DFT results

| crystal | space group | functional | remark | result |
|---|---|---|---|---|
| orthorhombic VCoB | Pnma, orthorhombic | PBEsol | - | volume of the unit cell 110.6 Å³; number of atoms in the cell 12; volume per atom 9.220 Å³ |
| tetragonal LaYAl2O6 | P4/mmm, tetragonal | SevenNet-l3i5 (machine-learned potential) | - | volume of the unit cell 106.8 Å³; number of atoms in the cell 10 |
| tetragonal MgCd2ZnSe4 | I-4, tetragonal | HSE06 | - | volume of the unit cell 427.8 Å³; number of atoms in the cell 16; volume per atom 26.74 Å³ |
| tetragonal ThPt2 | I4/mmm, tetragonal | r²SCAN | - | volume of the unit cell 252.6 Å³; number of formula units Z 4; volume per atom 21.05 Å³ |
| AlTaO4 | I-4m2 | LDA | - | volume of the unit cell 135.0 Å³; number of atoms in the cell 12; volume per atom 11.25 Å³ |
| tetragonal Zr5Cu3 | P4/mmm, tetragonal | PBEsol | - | volume of the unit cell (8 atoms) 145.8 Å³ |
| trigonal Ga2PI | P3m1, trigonal | rVV10 | - | volume of the unit cell 492.5 Å³; number of atoms in the cell 16; volume per atom 30.78 Å³ |
| FeCo2 | P-3m1 | PBE | - | volume of the unit cell (3 atoms) 33.66 Å³ |
| monoclinic Rb2LiAgThO4 | Cm, monoclinic | MACE-MPA-0 (machine-learned potential) | - | volume of the unit cell 334.5 Å³; number of formula units Z 2; volume per atom 18.58 Å³ |
| monoclinic Ra2Bi3SbO12 | C2, monoclinic | PET-MAD-S 1.6 (machine-learned potential) | - | volume of the unit cell (36 atoms) 626.7 Å³; volume per atom 17.41 Å³ |
| telluronevskite (Bi3TeSe2) | P-3m1 | r2SCAN+rVV10 | - | volume of the unit cell (Z = 2) 380.6 Å³; volume per atom 31.72 Å³ |
| AgAlCl4 | I-4 | rVV10 | doubtful: it relaxed to a cell whose proportions differ from the given one's by over 8% | volume of the unit cell (Z = 2) 322.6 Å³ |